compound & space group & theory & calculated energy band gap [eV] \\
\hline
Sr$_{3}$Sn$_{2}$As$_{4}$ & P2$_{1}$/c & HSE06 & 1.2 \\